Simulation summary

## melt-quenched amorphous Ge–Sb–Se (35 at.% Ge, 16 at.% Sb and 49 at.% Se)
r2SCAN with HSE06's shift results
remark: a learned potential made the glass
refractive index (1550 nm): 3.878

## BeCdS2 [Pmc21, no. 26]
r2SCAN meta-GGA results
remark: signs depend on the cell's orientation
piezoelectric charge coefficient d15: -5.4 pC/N
piezoelectric charge coefficient d24: -4.6 pC/N
piezoelectric charge coefficient d31: -0.9 pC/N
piezoelectric charge coefficient d32: -2.4 pC/N
piezoelectric charge coefficient d33: 2.7 pC/N

## Al2GaBAs4 [Pmm2, no. 25]
SOGGA11-X results
computed bandgap energy: 3.13 eV

## Ti2MgS4 [C2, no. 5]
r2SCAN meta-GGA results
computed bandgap energy: 0.00 eV

## Sr3Pd2Pt2Ga4 [P-3m1]
r2SCAN meta-GGA results
first-neighbor distance r(Pd–Ga): 2.49 Å
first-neighbor distance r(Pt–Ga): 2.49 Å
first-neighbor distance r(Sr–Pd): 3.28 Å
first-neighbor distance r(Sr–Pt): 3.34 Å

## rhombohedral CdCN2(01-12) on top of cubic SrS(100)
r2SCAN+rVV10 results
ideal work of separation: 0.55 J m⁻²
shortest distance across the interface: 2.63 Å
interface dipole potential step ΔV: 0.28 eV

## Pu2NpLi3Te6 [C2/m, no. 12]
HSE06 hybrid DFT results
computed smallest direct gap: 1.52 eV

## AlGa4P5 [I-4m2, no. 119]
GFN1-xTB (tight binding) results
Hill shear modulus: 38.73 GPa
Young's modulus (Voigt–Reuss–Hill average): 97.83 GPa
second-order elastic constant C11: 127.6 GPa
second-order elastic constant C12: 28.30 GPa
second-order elastic constant C13: 50.89 GPa
second-order elastic constant C33: 103.5 GPa

## In4AuAg [P4/mmm, no. 123], constrained to the NiAuIn4 lattice
DFT (PBEsol) results
intrinsic resistivity at 300 K: 6.4 μΩ cm

## CuZn3W4O16 [P2]
r2SCAN meta-GGA results
band-gap shift per unit pressure: -21.3 meV/GPa
computed dE_g/d ln V: 3.12 eV
bulk modulus (K): 146 GPa

## (103)-oriented Co2CeSi2 surface [I4/mmm, no. 139], top layer Co, then Si
r2SCAN meta-GGA results
on-site magnetic moment μ of the outermost Co atoms: 1.29 μB
on-site magnetic moment μ of the outermost Ce atoms: 0.91 μB

## Y2CAt2 [P-3m1]
r2SCAN+D3(BJ) results
D_calc: 7.149 g/cm3
mean NN distance: 2.835 Å
lattice parameter along the a axis: 3.903 Å
c: 10.74 Å
mean bond length between the Y site and its 3 nearest neighbours: 2.600 Å

## AgP15 [P-1, no. 2]
HSE06 hybrid DFT results
computed smallest direct gap: 1.83 eV
computed fundamental gap including spin–orbit effects: 1.64 eV

## (21-1)-oriented tantalum tetraiodide surface [C2/m, no. 12]
r2SCAN+rVV10 results
remark: perhaps lowered by a distortion
surface formation energy: 0.29 J m⁻²

## (10-14)-oriented BiMg2N surface [R-3m, no. 166]
r2SCAN meta-GGA results
surface formation energy: 0.69 J m⁻²

## Al4Ir5Nb [P4/mmm, no. 123]
r2SCAN meta-GGA results
average volume of niobium atoms by Bader partitioning: 13.0 Å^3
average volume of iridium atoms by Bader partitioning: 21.9 Å^3
average volume of aluminum atoms by Bader partitioning: 4.1 Å^3